First-principles data

Q: What does DFT (r2SCAN) give for Ta6CrMn5 in Cmmm?
A: The E above hull is 18 meV/atom, the atomisation energy per atom is 5.71 eV atom⁻¹, the D(EF) is 0.48 per eV per atom, the bare Sommerfeld coefficient is 13.6 mJ/(mol K²), the calculated density is 13.77 g/cm³ and the formation enthalpy with spin-orbit coupling is -0.103 eV atom⁻¹.

Task: estimate the DFT (r2SCAN) result for Pt3P2 in C2/c.
Answer: E above hull 96 meV/atom, atomisation energy per atom 5.22 eV atom⁻¹, D(EF) 0.25 per eV per atom, bare Sommerfeld coefficient 2.95 mJ/(mol K²), calculated density 13.74 g/cm³ and formation enthalpy with spin-orbit coupling -0.423 eV atom⁻¹

Q: What does DFT (r2SCAN) give for Ta3S5 in P1, triclinic?
A: The E above hull is 0.0 meV/atom, the atomisation energy per atom is 6.07 eV atom⁻¹, the D(EF) is 0.05 per eV per atom, the bare Sommerfeld coefficient is 0.88 mJ/(mol K²), the calculated density is 8.05 g/cm³ and the formation enthalpy with spin-orbit coupling is -1.235 eV atom⁻¹.

Task: estimate the r²SCAN+rVV10 result for Cs2NaGeSb2 in Ibam, orthorhombic.
Answer: E above hull 36 meV/atom, atomisation energy per atom 2.53 eV atom⁻¹, D(EF) 0.27 per eV per atom, bare Sommerfeld coefficient 3.78 mJ/(mol K²), calculated density 4.51 g/cm³ and formation enthalpy with spin-orbit coupling -0.477 eV atom⁻¹

Q: What does r²SCAN+rVV10 give for Ba3SbO in Pm-3m?
A: The E above hull is 29 meV/atom, the atomisation energy per atom is 4.27 eV atom⁻¹, the D(EF) is 0.51 per eV per atom, the bare Sommerfeld coefficient is 6.05 mJ/(mol K²), the calculated density is 5.89 g/cm³ and the formation enthalpy with spin-orbit coupling is -1.807 eV atom⁻¹.

Q: What does DFT (r2SCAN) give for LaScCu2Ga2 in P-3m1?
A: The E above hull is 0.0 meV/atom, the atomisation energy per atom is 4.13 eV atom⁻¹, the D(EF) is 0.45 per eV per atom, the bare Sommerfeld coefficient is 6.36 mJ/(mol K²) and the calculated density is 6.47 g/cm³.

Q: What does DFT (r2SCAN) give for Co5Zn3 in Cmmm, orthorhombic?
A: The E above hull is 89 meV/atom, the atomisation energy per atom is 3.46 eV atom⁻¹, the D(EF) is 0.45 per eV per atom, the bare Sommerfeld coefficient is 8.56 mJ/(mol K²) and the calculated density is 8.66 g/cm³.

Task: estimate the r²SCAN+rVV10 result for K2Pu2Br7 in Cmmm.
Answer: E above hull 36 meV/atom, atomisation energy per atom 3.71 eV atom⁻¹, D(EF) 0.78 per eV per atom, bare Sommerfeld coefficient 20.1 mJ/(mol K²), calculated density 4.82 g/cm³ and formation enthalpy with spin-orbit coupling -1.878 eV atom⁻¹

Q: What does DFT (r2SCAN) give for Ca2AuZn3 in Fmmm?
A: The E above hull is 31 meV/atom, the atomisation energy per atom is 2.46 eV atom⁻¹, the D(EF) is 0.46 per eV per atom, the bare Sommerfeld coefficient is 6.48 mJ/(mol K²), the calculated density is 6.03 g/cm³ and the formation enthalpy with spin-orbit coupling is -0.466 eV atom⁻¹.

Q: What does DFT (r2SCAN) give for Ce2Ni7P4 in Pmn21, orthorhombic?
A: The E above hull is 1 meV/atom, the atomisation energy per atom is 5.05 eV atom⁻¹, the D(EF) is 0.87 per eV per atom, the bare Sommerfeld coefficient is 26.6 mJ/(mol K²) and the calculated density is 7.65 g/cm³.

Task: estimate the DFT (r2SCAN) result for YbAu3 in Pmmn, orthorhombic.
Answer: E above hull 0.0 meV/atom, atomisation energy per atom 3.75 eV atom⁻¹, D(EF) 1.21 per eV per atom, bare Sommerfeld coefficient 11.40 mJ/(mol K²), calculated density 16.16 g/cm³ and formation enthalpy with spin-orbit coupling -0.692 eV atom⁻¹

Q: What does DFT (r2SCAN) give for Sr2Ir2In in Immm, orthorhombic?
A: The E above hull is 20 meV/atom, the atomisation energy per atom is 4.48 eV atom⁻¹, the D(EF) is 0.37 per eV per atom, the bare Sommerfeld coefficient is 4.30 mJ/(mol K²), the calculated density is 9.15 g/cm³ and the formation enthalpy with spin-orbit coupling is -0.419 eV atom⁻¹.

Q: What does DFT (r2SCAN) give for MnNi5Zn2 in I4/mmm, tetragonal?
A: The E above hull is 38 meV/atom, the atomisation energy per atom is 3.87 eV atom⁻¹, the D(EF) is 0.54 per eV per atom, the bare Sommerfeld coefficient is 10.24 mJ/(mol K²) and the calculated density is 8.72 g/cm³.

Task: estimate the DFT (r2SCAN) result for HfZrCTe in P-6m2.
Answer: E above hull 65 meV/atom, atomisation energy per atom 6.48 eV atom⁻¹, D(EF) 0.19 per eV per atom, bare Sommerfeld coefficient 1.84 mJ/(mol K²), calculated density 9.49 g/cm³ and formation enthalpy with spin-orbit coupling -0.993 eV atom⁻¹

Q: What does DFT (r2SCAN) give for Cu3Zn2Al2 in R-3m, rhombohedral?
A: The E above hull is 34 meV/atom, the atomisation energy per atom is 3.27 eV atom⁻¹, the D(EF) is 0.26 per eV per atom, the bare Sommerfeld coefficient is 4.34 mJ/(mol K²) and the calculated density is 6.44 g/cm³.

Task: estimate the DFT (r2SCAN) result for Fe4Al3 in I4/mmm, tetragonal.
Answer: E above hull 38 meV/atom, atomisation energy per atom 4.40 eV atom⁻¹, D(EF) 0.33 per eV per atom, bare Sommerfeld coefficient 5.53 mJ/(mol K²) and calculated density 5.67 g/cm³